First-principles data

Compound  Space group  System  Method  Coherence fraction κC/(κP + κC) at 300 K from r2SCAN BTE calculations with one element's mass modified [%]  4-phonon to total scattering rate ratio τ_4ph⁻¹/τ_tot⁻¹ for heat-carrying modes with one element's mass rescaled (phonon BTE, r2SCAN, 300 K) [%]  Mean free path above which phonons carry half of the heat at 300 K (Boltzmann transport equation, r²SCAN, altered mass for one element) [nm]  r2SCAN phonon thermal conductivity in the a direction at 300 K from Boltzmann transport theory with one element's mass artificially altered [W m-1 K-1]  b-axis lattice thermal conductivity at 300 K (BTE, r2SCAN) with the atomic mass of one element changed [W m-1 K-1]  r²SCAN Boltzmann transport lattice thermal conductivity κ_lat along c at 300 K with an artificial mass for one element [W m-1 K-1]
Si2TeS3  C2  temperature: 300, mass of: Te, mass: 32.1  Boltzmann equation in r2SCAN+rVV10, with Te's mass set to 32.1  0.60  8.8  43.2  8.81  9.47  12.34